At the GAM level, Hf2GaN (Cm) shows a unit cell volume of 125.1 Å³ and a number of atoms in the cell of 8.

At the PET-MAD-S 1.6 (machine-learned potential) level, CrB-type calcium monosilicide shows a unit cell volume (8 atoms) of 190.2 Å³.